First-principles data

Bi in place of Si at the interface of C49-TiSi2(021) on Si(110), 1.19×10¹⁴ per cm² by HSE06 (remark: the contact is strongly strained; an idealized interface; the same calculation in r2SCAN failed its lab check) => energy relative to the main interface site (in place of Si, in the interior of Si) 1.69 eV, energy relative to the main interface site (in place of Si, in the third atomic layer of Si) 1.14 eV, energy relative to the main interface site (in place of Si, in the first atomic layer of Si) 0.00 eV, energy relative to the main interface site (in place of Si, in the interior of C49-TiSi2) 2.25 eV
Pb replacing Ge or Si at the interface between Ge and the Si(001) substrate, 1.69×10¹⁴ cm⁻² by r²SCAN => energy relative to the main interface site (in place of Ge, in the interior of Ge) 0.01 eV